First-principles data

Q: What does r2SCAN meta-GGA give for O_{i} in Mo4N3 in #44?
A: The ΔM_tot of the cell on adding one O atom is 0.00 μ_B.